Computed values

CdTl4P4S (#160) by GGA-PBEsol → conventional cell volume (hexagonal axes, Z = 3) 802.5 Å³
Ni3Cu3Zn2 (#47) by r²SCAN → volume of the conventional unit cell (Z = 1) 90.88 Å³